Calculations on a two-dimensional (2D) nanosheet of BiSb<sub>3</sub>Se<sub>4</sub>Te<sub>2</sub> (Cm) (thickness of 3 layers) with rev-vdW-DF2 (remark: doubtful) yield a cleavage energy of 0.34 J/m2. Calculations on TlCuOsCl<sub>6</sub> (C2) with r2SCAN+rVV10 yield a field gradient Vzz (Tl) of -7.85 ×10²¹ V/m², a field gradient's asymmetry (Tl) of 0.14, a field gradient Vzz (Cu) of -8.52 ×10²¹ V/m², a field gradient's asymmetry (Cu) of 0.04, a quadrupole coupling size (Cu) of 45.3 MHz and a highest NQR line (Cu) of 22.7 MHz. Calculations on Tl<sub>2</sub>HgPaI<sub>6</sub> (R3) with r2SCAN+rVV10 shifted to the HSE06 gap yield a refractive index at long wavelengths of 1.99, an electronic permittivity of 3.96, a refractive index at 589 nm of 2.05, a birefringence at long wavelengths of 0.053, a birefringence at 589 nm of 0.062 and a Abbe number of 22. Calculations on V<sub>4</sub>O<sub>5</sub>(PO<sub>4</sub>)<sub>2</sub> (P1) with r2SCAN+U yield a mean Bader charge (V) of 2.22 e, a mean Bader charge (P) of 3.89 e and a mean Bader charge (O) of -1.28 e. With r2SCAN, we obtain for MgAg4Zn5 (P4/mmm) a bulk modulus of 92 GPa. Calculations on Ca<sub>2</sub>Ag<sub>2</sub>GaSn<sub>3</sub> (Cm) (at 0.5 GPa) with HSE06 yield a density of states within about 0.2 eV of the Fermi level of 0.311 states/eV per atom. Calculations on the (10-10) surface plane of CaZn<sub>2</sub>F<sub>6</sub> (P-31m) (terminated by 2 F over Zn, from the bulk band edges) with r2SCAN yield a surface electron affinity of 2.56 eV. Calculations on the (110) surface of Cu2Ga2TeSe3 (C2) (ending in Te over Ga, from the bulk band edges) with r2SCAN yield a surface ionization energy of 4.86 eV. Calculations on a random solid solution of In<sub>0.875</sub>Rh<sub>0.125</sub>N (P6<sub>3</sub>mc) with r2SCAN yield an energy of formation of 0.09 eV/atom. Calculations on Cs2UO2F4 (C2/m) with r2SCAN yield a field gradient Vzz (O) of 1.16 ×10²¹ V/m², a field gradient's asymmetry (O) of 0.13, a quadrupole coupling size (O) of 0.721 MHz, a highest NQR line (O) of 0.215 MHz, a field gradient Vzz (F) of -3.54 ×10²¹ V/m² and a field gradient's asymmetry (F) of 0.91. With PET-OMat-S (machine-learned potential), we obtain for CaZnCdGaAl (C2) a highest zone-centre vibration of the computed cell of 259.8 cm⁻¹ and an energy of mixing from CaZn2GaAl and CaCd2GaAl in the Imm2 structure of 14.27 meV/atom. With BEEF-vdW, we obtain for Ba<sub>2</sub>Nb<sub>2</sub>O<sub>7</sub> (C2/m) (remark: doubtful) a mean electron mass of 1.60 m_e. Calculations on amorphous Hf oxynitride with 48% N with r2SCAN+rVV10 (remark: a learned potential made the glass) yield a density of 10.1 g/cm³. With SevenNet-l3i5 (machine-learned potential), we obtain for Sr<sub>2</sub>Co<sub>2</sub>GaGe (P4mm) an energy of formation of -0.41 eV/atom. Calculations on BaIrRhO<sub>6</sub> (P312) (uniaxial [0001] strain of +0.5%) with r2SCAN yield a density of states within about 0.2 eV of the Fermi level of 0.466 states/eV per atom, an energy relative to the unstrained cell of 0.085 meV/atom and a uniaxial stress, positive in tension of 0.403 GPa. With r2SCAN, we obtain for TaRuAu (I4mm) a colour CIELAB (L*) of 81, a colour CIELAB (a*) of -3, a colour CIELAB (b*) of 0.00 and a colour CIELAB (C*) of 3.